Computed values

Calculations on tetragonal Zr3Ni4Bi2Sb2 (zirconium nickel bismuth antimonide) (No. 121) with r²SCAN yield a phonon entropy at 50 K of 34 J/(mol K), a phonon entropy at 100 K of 121 J/(mol K), a phonon entropy at 200 K of 268 J/(mol K), a phonon entropy at 298 K of 370 J/(mol K), a phonon entropy at 600 K of 556 J/(mol K) and a phonon entropy at 1000 K of 694 J/(mol K).
Calculations on wadeite-type Rb2SnSi3O9 with r²SCAN yield a phonon entropy at 50 K of 30 J/(mol K), a phonon entropy at 100 K of 90 J/(mol K), a phonon entropy at 200 K of 202 J/(mol K), a phonon entropy at 298 K of 296 J/(mol K), a phonon entropy at 600 K of 502 J/(mol K) and a phonon entropy at 1000 K of 678 J/(mol K).
With r²SCAN, we obtain for Ni15GaSb4 (P4/mmm) an E above hull of 26 meV per atom, a cohesive energy of 4.27 eV/atom, a total density of states (TDOS) at EF of 0.65 per eV per atom, a band-structure Sommerfeld coefficient γ_band of 30.8 mJ/(mol K²), a mass density of 9.73 g cm⁻³ and a DFT+SOC formation energy of -0.129 eV/atom.
With r²SCAN, we obtain for rhombohedral ordered PdIn0.25Al0.75 (No. 166) an E above hull of 56 meV per atom, a cohesive energy of 4.48 eV/atom, a total density of states (TDOS) at EF of 0.32 per eV per atom, a band-structure Sommerfeld coefficient γ_band of 1.48 mJ/(mol K²) and a mass density of 8.55 g cm⁻³.
Calculations on Zr2FeIr3Si4 (P-4m2) with r²SCAN yield an E above hull of 76 meV per atom, a cohesive energy of 6.46 eV/atom, a total density of states (TDOS) at EF of 0.44 per eV per atom, a band-structure Sommerfeld coefficient γ_band of 10.3 mJ/(mol K²), a mass density of 9.98 g cm⁻³ and a DFT+SOC formation energy of -0.846 eV/atom.
With r²SCAN, we obtain for Mn2FeNi9 (P4/mmm) an E above hull of 0.0 meV per atom, a cohesive energy of 4.60 eV/atom, a total density of states (TDOS) at EF of 0.41 per eV per atom, a band-structure Sommerfeld coefficient γ_band of 11.8 mJ/(mol K²) and a mass density of 8.69 g cm⁻³.
Calculations on trigonal Ni-Cu-In compound Ni2CuIn3 (No. 164) with PBEsol+DMFT yield a linear specific heat coefficient γ of 5.262 mJ/(mol K²).
With PBEsol+DMFT, we obtain for trigonal MgLuNi2P2 (magnesium lutetium nickel phosphide) (No. 164) (in the unit cell of MgLaNi2P2) a linear specific heat coefficient γ of 12.606 mJ/(mol K²).